Calculations on tetragonal Cr3O4 (space group No. 141) with r2SCAN+U yield a largest altermagnetic splitting of 0.15 eV and a mean altermagnetic splitting of 0.030 eV.

Calculations on orthorhombic SrAgGa (space group No. 62) with r²SCAN yield a field gradient Vzz (Ga) of 3.96 ×10²¹ V/m², a field gradient's asymmetry (Ga) of 0.09, a quadrupole coupling size (Ga) of 16.4 MHz and a highest NQR line (Ga) of 8.20 MHz.

With r2SCAN+rVV10, we obtain for monolayer PtTe2 on Mo(111) (remark: the sheet didn't stay whole) a unrelaxed work of separation of 2.688 J/m², a spacing of 1.826 Å, a work function of the contact of 4.059 eV and a change of vacuum level on adding the sheet of 0.639 eV.

With r²SCAN, we obtain for trigonal Fe5Ge (space group No. 164) a states at the Fermi level per eV per atom of its element (Fe 3d) of 0.59, a states at the Fermi level per eV per atom of its element (Ge 4s) of 0.036 and a states at the Fermi level per eV per atom of its element (Ge 4p) of 0.23.

With r²SCAN, we obtain for orthorhombic Hf3Rh2Pd (space group No. 65) an electrons per atom (filled shells, Hf 5d) of 2.9, a band centre from the Fermi level (filled shells, Hf 5d) of -3.08 eV, an electrons per atom (filled shells, Rh 4d) of 8.3, a band centre from the Fermi level (filled shells, Rh 4d) of -3.38 eV, an electrons per atom (filled shells, Pd 4d) of 9.2 and a band centre from the Fermi level (filled shells, Pd 4d) of -4.13 eV.

Calculations on monoclinic Cd2AsCl2 (space group No. 14) with HSE yield a calculated least direct gap of 2.09 eV and a calculated band gap with spin-orbit coupling of 1.91 eV.

Calculations on monoclinic C12H16N4O6S (space group No. 4) with r2SCAN+rVV10 yield an electron mass (at 5° from [10−1]) of 1.4 m_e and an electron mass (at 14° from [101]) of 25 m_e.

Calculations on C14H13BrN2OS (space group P-1) with r2SCAN+rVV10 yield an energy above hull of 212 meV/atom, a cohesive energy of 4.95 eV/atom and a density of 1.66 g/cm³.

Calculations on CuIn5Se8 (space group P-42m) with r2SCAN+rVV10 yield a band centre from the valence band top (filled shells, Se 4p) of -3.00 eV.

Calculations on the (111) surface of Sc3C4 (space group P4/mmm) with r²SCAN yield a work function of 3.3 eV.

With r²SCAN, we obtain for hexagonal Zn2WMoN4 (space group No. 187) a hole mass (in the ab plane) of 0.70 m_e and a hole mass (along c) of 0.85 m_e.

With r2SCAN+U, we obtain for monoclinic Lu2MnTiO6 (space group No. 14) an electron mass (at 9° from [10−1]) of 3.5 m_e, an electron mass (along b) of 3.7 m_e and an electron mass (at 27° from [101]) of 5.4 m_e.